First-principles data

Crystal  Space group  Functional  Remark  Result
SrLaCuAlO5  No. 57  r²SCAN  elastically unstable  elastic tensor component C11 134 GPa; elastic tensor component C12 68.3 GPa; elastic tensor component C13 57.0 GPa; elastic tensor component C22 251 GPa; elastic tensor component C23 80.4 GPa; elastic tensor component C33 234 GPa
La5Ru2  C2/c  r²SCAN  -  elastic tensor component C11 56.6 GPa; elastic tensor component C12 30.4 GPa; elastic tensor component C13 25.9 GPa; elastic tensor component C22 59.7 GPa; elastic tensor component C23 32.4 GPa; elastic tensor component C33 68.3 GPa
Y8MgS4  I4/m  r2SCAN+rVV10  -  elastic tensor component C16 10.2 GPa
thortveitite-type Lu2Si2O7  -  r²SCAN  -  elastic tensor component C44 90.7 GPa; elastic tensor component C55 93.0 GPa; elastic tensor component C66 60.3 GPa; elastic tensor component C15 -21.3 GPa; elastic tensor component C25 40.5 GPa; elastic tensor component C35 14.9 GPa
Sr4GeN4  No. 15  r²SCAN  -  elastic tensor component C11 134 GPa; elastic tensor component C12 39.6 GPa; elastic tensor component C13 54.0 GPa; elastic tensor component C22 134 GPa; elastic tensor component C23 52.2 GPa; elastic tensor component C33 136 GPa
LiGaCl3  No. 62  r²SCAN  -  elastic tensor component C11 38.0 GPa; elastic tensor component C12 12.6 GPa; elastic tensor component C13 12.9 GPa; elastic tensor component C22 32.6 GPa; elastic tensor component C23 13.0 GPa; elastic tensor component C33 39.8 GPa
BaPt2GeSb  No. 11  r²SCAN  -  elastic tensor component C55 46.7 GPa; elastic tensor component C66 13.8 GPa; elastic tensor component C35 2.8 GPa
Sr2AuGa2  No. 12  r²SCAN  -  elastic tensor component C44 26.4 GPa; elastic tensor component C55 18.4 GPa; elastic tensor component C66 20.4 GPa; elastic tensor component C15 -12.1 GPa; elastic tensor component C25 -1.9 GPa; elastic tensor component C35 -3.4 GPa
La5Mg4Zn4  No. 87  r²SCAN  -  elastic tensor component C16 4.2 GPa
V2Ru3Ge2  R3m  r²SCAN  -  elastic tensor component C11 375 GPa; elastic tensor component C12 168 GPa; elastic tensor component C13 153 GPa; elastic tensor component C33 366 GPa; elastic tensor component C44 81.7 GPa; elastic tensor component C14 -7.1 GPa
Zr6CoGa2  P-62m  r²SCAN  -  elastic tensor component C11 189 GPa; elastic tensor component C12 74.3 GPa; elastic tensor component C13 78.4 GPa; elastic tensor component C33 183 GPa; elastic tensor component C44 56.7 GPa
BaLa5Sb6  No. 12  r2SCAN+rVV10  -  elastic tensor component C11 81.5 GPa; elastic tensor component C12 29.7 GPa; elastic tensor component C13 42.8 GPa; elastic tensor component C22 82.8 GPa; elastic tensor component C23 42.7 GPa; elastic tensor component C33 68.9 GPa
La2IrSi2  C2/m  r²SCAN  -  elastic tensor component C46 -5.8 GPa
C8H14N4OS  No. 2  r2SCAN+rVV10  -  elastic tensor component C11 26.0 GPa; elastic tensor component C12 10.0 GPa; elastic tensor component C13 7.6 GPa; elastic tensor component C22 17.2 GPa; elastic tensor component C23 6.9 GPa; elastic tensor component C33 18.5 GPa
Sc2CuZn  No. 63  r²SCAN  -  elastic tensor component C11 118 GPa; elastic tensor component C12 71.4 GPa; elastic tensor component C13 54.4 GPa; elastic tensor component C22 136 GPa; elastic tensor component C23 66.4 GPa; elastic tensor component C33 145 GPa
Ag2In5  No. 139  r²SCAN  elastically unstable  elastic tensor component C11 49.4 GPa; elastic tensor component C12 50.3 GPa; elastic tensor component C13 49.6 GPa; elastic tensor component C33 49.3 GPa; elastic tensor component C44 -3.3 GPa; elastic tensor component C66 8.5 GPa
BaSrSeS  R3m  r2SCAN+rVV10  -  elastic tensor component C11 81.1 GPa; elastic tensor component C12 24.7 GPa; elastic tensor component C13 33.0 GPa; elastic tensor component C33 75.2 GPa; elastic tensor component C44 37.6 GPa; elastic tensor component C14 11.8 GPa
Cs2SeO3  No. 164  r²SCAN  -  elastic tensor component C11 38.9 GPa; elastic tensor component C12 19.1 GPa; elastic tensor component C13 14.9 GPa; elastic tensor component C33 29.4 GPa; elastic tensor component C44 5.0 GPa; elastic tensor component C14 0.5 GPa
MgHg2Te3  Cc  r2SCAN+rVV10  -  elastic tensor component C44 11.2 GPa; elastic tensor component C55 11.3 GPa; elastic tensor component C66 15.1 GPa; elastic tensor component C15 5.2 GPa; elastic tensor component C25 -5.5 GPa; elastic tensor component C35 -0.3 GPa
La2Pd3PtAl2  P3m1  r²SCAN  -  elastic tensor component C11 163 GPa; elastic tensor component C12 83.3 GPa; elastic tensor component C13 65.8 GPa; elastic tensor component C33 115 GPa; elastic tensor component C44 27.5 GPa; elastic tensor component C14 0.0 GPa
Co5Ni  No. 8  r²SCAN  -  elastic tensor component C44 65.3 GPa; elastic tensor component C55 117 GPa; elastic tensor component C66 76.9 GPa; elastic tensor component C15 -21.2 GPa; elastic tensor component C25 26.4 GPa; elastic tensor component C35 -0.3 GPa
Pt5HgP  No. 123  r²SCAN  -  elastic tensor component C11 288 GPa; elastic tensor component C12 235 GPa; elastic tensor component C13 155 GPa; elastic tensor component C33 303 GPa; elastic tensor component C44 45.0 GPa; elastic tensor component C66 122 GPa
Ti2Se3  No. 167  r²SCAN  -  elastic tensor component C11 133 GPa; elastic tensor component C12 48.0 GPa; elastic tensor component C13 63.3 GPa; elastic tensor component C33 140 GPa; elastic tensor component C44 59.7 GPa; elastic tensor component C14 -9.4 GPa
Ba3Mn2S7  No. 139  r²SCAN  -  elastic tensor component C11 92.0 GPa; elastic tensor component C12 33.3 GPa; elastic tensor component C13 37.9 GPa; elastic tensor component C33 96.3 GPa; elastic tensor component C44 18.1 GPa; elastic tensor component C66 26.5 GPa